Simulation summary

PdPt3Si2 in Pmc21
functional: r2SCAN
absorption cross section per unit volume of a small sphere in water from 400 to 700 nm: 14 μm²/μm³
absorption cross section per unit volume of a small sphere in water from 700 to 1350 nm: 4.0 μm²/μm³

Ba2PPt6Sn in C2/m
functional: r2SCAN
absorption cross section per unit volume of a small sphere in water from 400 to 700 nm: 18 μm²/μm³
absorption cross section per unit volume of a small sphere in water from 700 to 1350 nm: 6.1 μm²/μm³

In4PdYb in Cmcm
functional: r2SCAN
absorption cross section per unit volume of a small sphere in water from 400 to 700 nm: 14 μm²/μm³
absorption cross section per unit volume of a small sphere in water from 700 to 1350 nm: 3.8 μm²/μm³

HfNiCuAl in F-43m
functional: r2SCAN
absorption cross section per unit volume of a small sphere in water from 400 to 700 nm: 15 μm²/μm³
absorption cross section per unit volume of a small sphere in water from 700 to 1350 nm: 5.5 μm²/μm³

SnTaV2 in P4/mmm
functional: r2SCAN
absorption cross section per unit volume of a small sphere in water from 400 to 700 nm: 11 μm²/μm³
absorption cross section per unit volume of a small sphere in water from 700 to 1350 nm: 3.7 μm²/μm³

LaNi2Zn in R-3m
functional: r2SCAN
absorption cross section per unit volume of a small sphere in water from 400 to 700 nm: 18 μm²/μm³
absorption cross section per unit volume of a small sphere in water from 700 to 1350 nm: 5.1 μm²/μm³

CuIr3Y4 in P4/mmm
functional: r2SCAN
absorption cross section per unit volume of a small sphere in water from 400 to 700 nm: 23 μm²/μm³
absorption cross section per unit volume of a small sphere in water from 700 to 1350 nm: 5.9 μm²/μm³

AlMnRu2 in P4/mmm
functional: r2SCAN
absorption cross section per unit volume of a small sphere in water from 400 to 700 nm: 12 μm²/μm³
absorption cross section per unit volume of a small sphere in water from 700 to 1350 nm: 4.8 μm²/μm³